compound & space group & case & theory & remark & result \\
\hline
PbB4O7 & Pmn21 & B vacancy, site 4b at 0.25 0.82 0.97 & r2SCAN with HSE06 band edges & further charges may be stable & spectral width of the emission at T = 300 K (e⁻ capture, initial q = -2) 0.75 eV \\
BaB$_2$Se$_4$ & Cccm & substitutional Br on the Se site (Br$_{\mathrm{Se}}$), 8l Wyckoff site, x = 0.25, y = 0.89, z = 0 & r2SCAN+rVV10 with HSE06 band edges & - & emission FWHM at 300 K for hole capture in charge state 0 0.35 eV \\
LaTlGeSe$_4$ & Pbca & substitutional Zr on the La site (Zr$_{\mathrm{La}}$) & r2SCAN+rVV10 with HSE06 band edges & - & emission FWHM at 300 K for hole capture in charge state 0 0.25 eV \\
La5O2NS4 & C2/m & N vacancy & r2SCAN with HSE06 band edges & further charges may be stable & spectral width of the emission at T = 300 K (e⁻ capture, initial q = +3) 0.42 eV \\
NaBH4 & P42/nmc & Si on B's site & r2SCAN with HSE06 band edges & - & emission FWHM at 300 K for hole capture in charge state 0 1.17 eV \\
Cd$_4$TeSe$_3$ & P$\bar{4}$3m & Se interstitial (Se$_{\mathrm{i}}$) & r2SCAN+rVV10 with HSE06 band edges & - & spectral width of the emission at T = 300 K (e⁻ capture, initial q = +1) 0.28 eV \\
ZnBa$_2$Si$_2$O$_7$ & C2/c & antisite Si on the Zn sublattice (Si$_{\mathrm{Zn}}$) & r2SCAN with HSE06 band edges & further charges may be stable & emission FWHM at 300 K for hole capture in charge state 0 0.87 eV \\
NaKS & Pnma & substitutional F on the S site (F$_{\mathrm{S}}$) & r2SCAN with HSE06 band edges & - & emission FWHM at 300 K for hole capture in charge state 0 0.50 eV \\
GaInN$_2$ & Pmc2$_1$ & antisite N on the Ga sublattice (N$_{\mathrm{Ga}}$) & r2SCAN with HSE06 band edges & - & emission FWHM at 300 K for hole capture in charge state 0 0.40 eV \\
Sr3BiN & Pm-3m & Bi vacancy & r2SCAN+rVV10 with HSE06 band edges & further charges may be stable & spectral width of the emission at T = 300 K (e⁻ capture, initial q = +2) 0.30 eV \\
Zn$_2$As$_2$O$_7$ & C2/c & substitutional Li on the Zn site (Li$_{\mathrm{Zn}}$), on the 8f position with (x, y, z) = (0.18, 0.31, 0.71) & r2SCAN with HSE06 band edges & further charges may be stable & spectral width of the emission at T = 300 K (e⁻ capture, initial q = 0) 0.75 eV \\
scheelite-type MoCaO$_4$ & I4$_1$/a & substitutional La on the Ca site (La$_{\mathrm{Ca}}$) & r2SCAN with HSE06 band edges & further charges may be stable & emission FWHM at 300 K for hole capture in charge state 0 0.68 eV \\
TmAgSe2 & P212121 & Fe on Tm's site & r2SCAN with HSE06 band edges & further charges may be stable & spectral width of the emission at T = 300 K (e⁻ capture, initial q = 0) 0.28 eV \\
Ba$_5$Se$_4$S & Immm & substitutional N on the S site (N$_{\mathrm{S}}$) & r2SCAN+rVV10 with HSE06 band edges & - & emission FWHM at 300 K for hole capture in charge state -1 0.43 eV \\
cubic TiSrO$_3$ & - & substitutional Nb on the Ti site (Nb$_{\mathrm{Ti}}$) & DD-RSH-CAM & The perfect crystal gains by a distortion that a defect or a carrier set off in another calculation, so it is probably unstable at 0 K, and these numbers are for the undistorted form & emission FWHM at 300 K for hole capture in charge state 0 0.65 eV \\
NbCuO$_3$ & C2/m & substitutional Cl on the O site (Cl$_{\mathrm{O}}$), Wyck. 4i, x/a = 0.32, y/b = 0, z/c = 0.98 & r2SCAN with HSE06 band edges & further charges may be stable & emission FWHM at 300 K for hole capture in charge state 0 0.42 eV \\
AuRbBr$_4$ & P2$_1$/c & substitutional F on the Br site (F$_{\mathrm{Br}}$), Wyck. 4e, frac. coords [0.11, 0.01, 0.38] & r2SCAN+rVV10 with HSE06 band edges & - & spectral width of the emission at T = 300 K (e⁻ capture, initial q = +1) 0.40 eV \\
Zn$_3$CdSe$_4$ & P$\bar{4}$m2 & Se interstitial (Se$_{\mathrm{i}}$) & r2SCAN+rVV10 with HSE06 band edges & - & spectral width of the emission at T = 300 K (e⁻ capture, initial q = +1) 0.27 eV \\
Nb$_4$SnBa$_6$O$_{18}$ & R$\bar{3}$m & H in an interstitial position (H$_{\mathrm{i}}$) & r2SCAN with HSE06 band edges & - & emission FWHM at 300 K for hole capture in charge state 0 0.54 eV \\
BaLiAs & P$\bar{6}$m2 & substitutional C on the As site (C$_{\mathrm{As}}$) & r2SCAN+rVV10 with HSE06 band edges & - & emission FWHM at 300 K for hole capture in charge state -1 0.32 eV \\
SnAl$_4$O$_7$ & Pmn2$_1$ & antisite Al on the Sn sublattice (Al$_{\mathrm{Sn}}$) & r2SCAN with HSE06 band edges & - & emission FWHM at 300 K for hole capture in charge state -1 0.68 eV \\
NbAlSr$_4$O$_8$ & P2$_1$/c & substitutional Li on the Sr site (Li$_{\mathrm{Sr}}$), Wyck. 4e, frac. coords [0.21, 0.22, 0.55] & r2SCAN with HSE06 band edges & further charges may be stable & spectral width of the emission at T = 300 K (e⁻ capture, initial q = 0) 0.70 eV \\
CsTmS2 & R-3m & interstitial Tm & r2SCAN+rVV10 with HSE06 band edges & - & emission FWHM at 300 K for hole capture in charge state +2 0.30 eV \\
Li(NH3)BH4 & Pnma & H vacancy, site 4c at 0.26 0.25 0.95 & r2SCAN+rVV10 with HSE06 band edges & - & emission FWHM at 300 K for hole capture in charge state 0 0.98 eV \\
hexagonal perovskite NiBaO3 & - & Ba_Ni defect & r2SCAN with HSE06 band edges & - & emission FWHM at 300 K for hole capture in charge state 0 0.45 eV \\
Y$_2$Se$_3$ & Fddd & Y vacancy (V$_{\mathrm{Y}}$), Wyckoff position 16g (0.12, 0.12, 0.38) & r2SCAN+rVV10 with HSE06 band edges & further charges may be stable & spectral width of the emission at T = 300 K (e⁻ capture, initial q = -2) 0.35 eV \\
B-Ta$_2$O$_5$ & - & substitutional Gd on the Ta site (Gd$_{\mathrm{Ta}}$) & DD-RSH-CAM & further charges may be stable & spectral width of the emission at T = 300 K (e⁻ capture, initial q = -1) 0.82 eV \\
gamma-Ge$_3$N$_4$ & Fd$\bar{3}$m & substitutional P on the N site (P$_{\mathrm{N}}$) & r2SCAN with HSE06 band edges & further charges may be stable & spectral width of the emission at T = 300 K (e⁻ capture, initial q = +4) 0.56 eV \\
HgBaSe$_2$ & Pmc2$_1$ & substitutional Eu on the Hg site (Eu$_{\mathrm{Hg}}$), Wyckoff site 2b, x = 0.5, y = 0.14, z = 0.51 & r2SCAN+rVV10 with HSE06 band edges & - & spectral width of the emission at T = 300 K (e⁻ capture, initial q = +1) 0.23 eV \\
CaGe2O5 & P-1 & Ca vacancy & r2SCAN with HSE06 band edges & - & spectral width of the emission at T = 300 K (e⁻ capture, initial q = -1) 0.67 eV \\
AlZn$_2$CuSe$_4$ & I$\bar{4}$2m & substitutional Co on the Zn site (Co$_{\mathrm{Zn}}$) & r2SCAN with HSE06 band edges & - & emission FWHM at 300 K for hole capture in charge state -1 0.24 eV \\
SnZnF$_6$ & R$\bar{3}$ & substitutional O on the F site (O$_{\mathrm{F}}$) & r2SCAN with HSE06 band edges & - & emission FWHM at 300 K for hole capture in charge state -1 0.75 eV \\